At the DD-r²SCANH level, carbon diselenide (Cmce) (0.5 GPa) shows a computed electronic band gap of 3.85 eV.
At the DFT-HSE06 level, Ag8Cd3MnSn4Te12S4 (Pm) shows a computed electronic band gap of 0.70 eV.